compound & symmetry & case & method & phonon-limited in-plane resistivity ρ$_{ab}$ at 300 K [micro-ohm cm] & c-axis ρ$_e$-ph at 300 K [micro-ohm cm] & EPC constant λ & electron mean free path at 300 K [nm] \\
\hline
rhombohedral CoIrSi$_4$ & R$\bar{3}$m & - & r²SCAN & 20.24 & 40.25 & 0.775 & 5.274 \\
tetragonal LaCuGa$_2$Al & I$\bar{4}$m2 & - & r²SCAN & 16.60 & 29.19 & 0.321 & 11.22 \\
ScAl3 & R-3m & - & GGA-PBEsol & 14.60 & 18.64 & 0.232 & 12.64 \\
trigonal NiRu$_2$ & P$\bar{3}$m1 & lattice parameters set to NiCu$_2$ values & GGA-PBEsol & 8.454 & 11.89 & 0.596 & 4.934 \\